Simulation summary

PET-OMAD-S (machine-learned potential) run on TiNb3C4 in Pm-3m finished: incompressibility = 265 GPa